First-principles data

Within DFT-r2SCAN, LaYRu4P4 (P4/mmm) is found to have an rms vibrational amplitude of lanthanum along a single axis at T = 298 K of 0.084 Å, an rms vibrational amplitude of yttrium along a single axis at T = 298 K of 0.077 Å, an rms vibrational amplitude of ruthenium along a single axis at T = 298 K of 0.064 Å and an rms vibrational amplitude of phosphorus along a single axis at T = 298 K of 0.070 Å.
Within r2SCAN+rVV10, BaSrTeSe (R3m) (remark: without LO-TO splitting) is found to have a highest Γ-point phonon frequency of 144 cm⁻¹.
Within DFT-r2SCAN, Rb₂Mo₃O₁₀ (C2/c) is found to have an energy of the self-trapped electron level below the conduction band edge of 1.81 eV and a stabilization energy due to electron self-trapping of 0.81 eV.
scheelite-type BaWO₄ (biaxial ε∥ = -2%, (001) plane) was studied in DFT-r2SCAN, where its lattice constant a equals 5.531 Å, its lattice parameter c equals 12.96 Å, its theoretical density equals 6.454 g/cm^3, its mean nearest-neighbour (NN) spacing equals 1.940 Å, its minimum first-shell coordination distance d_min of Ba equals 2.737 Å and its maximum first-shell Ba–neighbour separation r_max equals 2.756 Å. Experimentally, unstrained BaWO4 (tetragonal, I41/a) has a = 5.614, c = 12.715 Å and a density of 6.4 g/cm³.
Within DFT-r2SCAN, NaSi17 (Fd-3m) is found to have an average Na Bader charge of 0.86 e and an average Si Bader charge of -0.05 e.
AlIn₂Se₃ (P1) was studied in TM, where its CBM effective mass equals 0.16 m0.
Within r2SCAN+rVV10, β-TcCl₃ (at 300 kelvin) is found to have a lattice thermal conductivity of 7.4 W/(m K), a lattice thermal conductivity κl in the absence of isotopic disorder of 7.5 W/(m K), a lattice thermal conductivity at a grain size of 100 nm of 4.6 W/(m K), a lattice thermal diffusivity (D_lat) of 4.2 mm²/s, a CV per unit volume of 1.75 MJ/(m³ K) and a specific-heat-weighted anharmonic phonon linewidth in percent of frequency of 0.93.
LuAl₂Si₂ (P3̄m1) (biaxial ε∥ = +0.8%, (0001) plane) was studied in DFT-PBEsol, where its frequency of the lowest Γ-point optical mode (negative values denote imaginary frequencies) equals 154.2 cm⁻¹.
The (112) surface of Th2Ag (I4/mcm) was studied in r2SCAN+rVV10, where its surface energy σ equals 1.4 J m⁻².
Within HSE06 + spin-orbit coupling, electrons in Sr4Hf3O10 (I4/mmm) is found to have a thermopower at room temperature for a doping level of 1e+18 cm⁻³ of -453 uV/K, a thermopower at room temperature for a doping level of 1e+19 cm⁻³ of -257 uV/K, a thermopower at room temperature for a doping level of 1e+20 cm⁻³ of -87 uV/K and a thermopower at room temperature for a doping level of 1e+21 cm⁻³ of -32 uV/K.
Within DFT-r2SCAN, Sr₂Ir₂O₇ (Imma) is found to have a free-carrier plasma frequency of 1.24 eV, a Fermi-surface rms average of vF of 1.34 ×10⁵ m/s, a product of electrical resistivity ρ and carrier mean free path λ of 50.6 ×10⁻¹⁶ Ω m², a lowest plasma frequency ωp of 0.78 eV, a largest intraband plasma frequency of 1.82 eV and a resistivity scaling figure of merit ρλ for the best axis of 28.3 ×10⁻¹⁶ Ω m².
Within DFT-r2SCAN, U2Mn2C3 (C2/m) is found to have a density of states at the Fermi level of 0.66 per eV per atom.
Cr₂IrB₂ (Immm) was studied in DFT-r2SCAN, where its density of states at the Fermi level equals 0.46 per eV per atom.
TiTcBe₄ (F4̄3m) was studied in DFT-r2SCAN, where its local magnetic moment on Tc equals 0.08 μB.
AgCdAlTe3 (I-42d) was studied in DFT-r2SCAN, where its magnetic moment equals 0.0 μB/atom.
perovskite PrScO₃ was studied in DFT-r2SCAN (remark: 4f levels left out), where its hydrostatic pressure coefficient of the energy gap equals 12.8 meV/GPa, its calculated ∂Eg/∂(ln V) equals -2.19 eV, its calculated dE_g^dir/d ln V equals -2.19 eV and its bulk modulus equals 172 GPa.
Within DFT-r2SCAN, Li3PtSc3O8 (R-3m) is found to have a cell volume per atom of 11 A^3/atom.
Within DFT-PBEsol, the (111) facet of HfTaN (P4/nmm) is found to have a surface energy σ of 2.6 J m⁻².
Within DFT-r2SCAN, La2PdAl3 (P63/mmc) is found to have a L* value of 82, a CIELAB a* of -1, a CIELAB b* of 2 and a CIELAB chroma C* of 2.
Within DFT-r2SCAN, SrMg₂V₂O₈ (I4₁cd) is found to have an averaged Sr self-IFC of 70 N/m, an averaged Mg self-IFC of 165 N/m, an averaged V self-IFC of 814 N/m and an averaged O self-IFC of 249 N/m.
Cs₂MgBr₄ (P2₁/m) was studied in r2SCAN+rVV10, where its electron effective mass me* at 18° to [101̄] equals 0.36 m0, its electron mass parallel to the b-axis equals 0.37 m0 and its electron effective mass me* at 3° to [101] equals 0.38 m0.
Within DFT-r2SCAN, CsGdSiS₄ (P2₁2₁2₁) is found to have a theoretical density of 3.84 g/cm^3, an energy above the convex hull of competing phases of -50 meV/atom and an E_coh of 4.69 eV/atom. As measured, CsGdSiS4 (orthorhombic) has a density of 3.922 g/cm³ (X-ray density).
Within DFT-r2SCAN, BaCaTi2O6 (Amm2) (at 300 K) is found to have a cubic force at classical thermal amplitudes (% of harmonic) of 15, a percent 4-phonon contribution to τ⁻¹ of heat-carrying phonons of 8 and a percentage of κ_lat carried by phonon coherences of 11.
LaRuCoB₂ (I4̄m2) was studied in PET-OMat-S (machine-learned potential) (remark: without LO-TO splitting), where its highest Γ-point phonon frequency equals 629 cm⁻¹.
Gd₆Al₂GeS₁₄ (P3) was studied in DFT-r2SCAN, where its Gd 5d PDOS per atom integrated over occupied states equals 1.8, its Gd 4f PDOS per atom integrated over occupied states equals 7.1, its centroid of the occupied Gd 4f PDOS (E_VBM = 0) equals -4.38 eV, its Al 3p PDOS per atom integrated over occupied states equals 1.6, its Ge 4s PDOS per atom integrated over occupied states equals 1.2 and its centroid of the occupied Ge 4s PDOS (E_VBM = 0) equals -10.12 eV.
Within r2SCAN+rVV10, LaSb(100) on a LiO(101̄2) substrate (remark: this method failed a lab check: work of separation) is found to have a work per unit area to separate the interface into two free surfaces of 2.06 J m⁻².
Ta14W14O76Te (R3) was studied in r2SCAN+rVV10, where its theoretical density equals 6.52 g/cm^3, its energy above the convex hull of competing phases equals 77 meV/atom and its E_coh equals 6.89 eV/atom.
Within DFT-r2SCAN, Ta₃Ru₄Zn (P4/mmm) is found to have an elastic shear modulus of 111 GPa, an E-modulus of 292 GPa, a negative ratio of transverse to axial strain of 0.31, a theoretical density of 13.9 g/cm^3, a bulk modulus of 260 GPa and an elastic anisotropy (universal index) of 0.14.
Within DFT-r2SCAN, Sc₅HfIn₂ (Pbam) is found to have a Sc 3d PDOS per atom integrated over occupied states of 1.8, a DOS-weighted average of E − EF over occupied Sc 3d states of -1.20 eV, a Hf 5d PDOS per atom integrated over occupied states of 3.0, a DOS-weighted average of E − EF over occupied Hf 5d states of -1.47 eV, an In 5s PDOS per atom integrated over occupied states of 1.2 and a DOS-weighted average of E − EF over occupied In 5s states of -6.06 eV.
Within DFT-r2SCAN, ScRuIrIn (Pmmm) is found to have a spectral reflectance R(λ) at 450 nm of 43 %, a spectral reflectance R(λ) at 550 nm of 47 %, a spectral reflectance R(λ) at 633 nm of 48 % and a spectral reflectance R(λ) at 650 nm of 47 %.
NdCu2O4 (C2/c) was studied in r2SCANh (remark: 4f levels left out), where its calculated bandgap equals 1.5 eV.
Within DFT-r2SCAN, Cd₂TeS (P4̄m2) is found to have a cell volume per atom of 30 A^3/atom.